DFT results

Ba$_7$Ir$_6$O$_{19}$ (C2/m, monoclinic)
functional: r2SCAN meta-GGA
electron effective mass: 3.10 m₀

BeSiP2 (I-42d)
functional: r2SCAN meta-GGA
electron effective mass: 0.36 m₀

Cu$_2$TeSe$_3$ (Cc, monoclinic)
functional: r2SCAN meta-GGA
electron effective mass: 0.57 m₀

Gd$_2$Cu$_2$O$_2$TeSe (P4mm, tetragonal)
functional: r2SCAN meta-GGA
electron effective mass: 0.38 m₀

InGa4AlP6 (Pmm2), +2% uniaxial strain along [001]
functional: r2SCAN meta-GGA
electron effective mass: 0.36 m₀

CdSb2 (I4122)
functional: r2SCAN+rVV10
electron effective mass: 0.14 m₀

CsEu(CO$_3$)$_2$ (C2/c, monoclinic)
functional: r2SCAN meta-GGA
electron effective mass: 4.90 m₀

Hg$_2$Zn$_4$S$_5$Se (R3m, rhombohedral)
functional: TASK
electron effective mass: 0.20 m₀

C9H7N7 (Pc)
functional: r2SCAN+rVV10
electron effective mass: 2.80 m₀

HfO$_2$ (Pmn2$_1$, orthorhombic), applied [100]–[010] shear of +2.25%
functional: r2SCAN meta-GGA
electron effective mass: 1.09 m₀

CsZnAs (P6$_3$/mmc, hexagonal)
functional: SCAN+rVV10
remark: doubtful
electron effective mass: 0.07 m₀

PbHfO3 (Amm2)
functional: GGA-PBEsol
electron effective mass: 0.33 m₀

Cs$_2$ZnGeCl$_6$ (Fm-3m, cubic)
functional: r2SCAN+rVV10
electron effective mass: 0.32 m₀

BaV$_4$O$_9$ (P2/c, monoclinic)
functional: r2SCAN+U
electron effective mass: 42.00 m₀

Y$_3$ScS$_6$ (Cm, monoclinic)
functional: DFT-LDA
remark: doubtful
electron effective mass: 0.60 m₀

Sm$_3$OsO$_7$ (Cmcm, orthorhombic)
functional: r2SCAN meta-GGA
electron effective mass: 1.50 m₀